DFT results

Formula & Space group & Functional & Electronic heat capacity coefficient γ [mJ/(mol K²)] \\
\hline
TaMo2WTe8 & Imm2 & PBEsol+DMFT & 6.92 \\
NbCo$_2$Te$_3$ & P2$_1$/m & PBEsol+DMFT & 33.498 \\